Cr2S3 (space group P-3) by r2SCAN → magnetisation 0.20 T
Zr3Cr2Ga6 (space group Pmmn), (001) surface by r2SCAN → surface energy 1.73 J/m2
SrGd2PdO5 (space group P4/mbm) by r2SCAN → net magnetic moment 0.00 μB/atom
Ba4MgTe5 (space group R-3m) by PET-OMAD-S (machine-learned potential) → lowest optical phonon at the zone centre (negative if imaginary) 33.05 cm⁻¹
C2H6N6O2 (space group Cc) by r2SCAN+rVV10 → elastic constant (C11) 20.1 GPa, elastic constant (C12) 18.9 GPa, elastic constant (C13) 18.9 GPa, elastic constant (C22) 60.4 GPa, elastic constant (C23) 26.0 GPa, elastic constant (C33) 49.0 GPa
La3Ir2Sn4 (space group C2/m) by r2SCAN → permittivity at 633 nm (ε1) 3.2, permittivity at 633 nm (ε2) 16
rubidium hexafluoroiridate(V) (space group P-1) by r2SCAN shifted to the HSE06 gap → onset of direct absorption at 10 per μm 2.03 eV, efficiency of an ideal solar cell 0.5 μm thick by direct absorption 6.0 %
NbNiAs (space group Pnma) by r2SCAN → absorption of a small sphere in water (400 to 700 nm) 12 μm²/μm³, absorption of a small sphere in water (700 to 1350 nm) 4.9 μm²/μm³